First-principles data

Calculations on InB4PSb3As (space group #1) with r²SCAN yield a heat of formation of 0.23 eV atom⁻¹.

With r²SCAN, we obtain for Cs3BaPb2Po(CO3)2F3 (space group #156) a heat of formation of -2.09 eV atom⁻¹.

Calculations on RuPd3Co2Si3 (space group Amm2) with r²SCAN yield a heat of formation of -0.45 eV atom⁻¹.

Calculations on Zr3Ir2Cu (space group #65) with r²SCAN yield a heat of formation of -0.65 eV atom⁻¹.

Calculations on CdAlSiAs3 (space group C2221) with HSEsol yield a heat of formation of -0.32 eV atom⁻¹.

With r²SCAN, we obtain for In3Ga4N3As4 (space group #160) a heat of formation of -0.07 eV atom⁻¹.

With r2SCAN+rVV10, we obtain for Mg2NiP2 (space group #164) a heat of formation of -0.58 eV atom⁻¹.

With GGA-PBEsol, we obtain for LuRhH6 (space group R-3m) a heat of formation of -0.41 eV atom⁻¹.